HSE06 predicts that monoclinic tritin tetroxide [P21/c] has a conventional cell volume (14 atoms) of 235.9 Å³.